Simulation summary

ScMnPd₄ (F4̄3m) was studied in PBEsol, where its unit cell volume (24 atoms) equals 389.4 Å³ and its volume per atom equals 16.22 Å³.
Ta₂Fe₃Ga (P6₃/mmc) was studied in r2SCAN, where its unit cell volume equals 163.6 Å³, its number of atoms in the cell equals 12 and its volume per atom equals 13.63 Å³.
pyrite-type PtSb₂ was studied in r2SCAN, where its unit cell volume equals 275.2 Å³ and its number of atoms in the cell equals 12.
BaSr₂CaMg₄Co₄Ga₈ (I4/mmm) was studied in MACE-MPA-0 (machine-learned potential), where its unit cell volume equals 851.4 Å³, its number of formula units Z equals 2 and its volume per atom equals 21.29 Å³.
Within optB86b-vdW, MgCuAl (P6̄2m) is found to have a unit cell volume of 146.6 Å³ and a number of formula units Z of 3.
Within B3LYP, CdHg₃STe₃ (Amm2) is found to have a unit cell volume of 559.6 Å³ and a number of atoms in the cell of 16.
Within r2SCAN, MgRh₂Te₄ (C2/m) is found to have a unit cell volume (14 atoms) of 343.6 Å³.
TaNbW₆Si₆Ge₂ (Fmm2) was studied in PBEsol, where its unit cell volume (64 atoms) equals 958.5 Å³.
Ta2Cr3C2N3 (P3m1) was studied in r2SCAN, where its unit cell volume equals 93.77 Å³ and its number of formula units Z equals 1.
Within PBE+D2, Sc2Ge2S5 (P-3m1) is found to have a unit cell volume (Z = 1) of 183.9 Å³.
Within PBE, RhS₂ (Pa3̄) is found to have a unit cell volume (Z = 4) of 192.7 Å³.
double perovskite Ba₂YbTaO₆ was studied in HSEsol, where its unit cell volume (40 atoms) equals 577.6 Å³.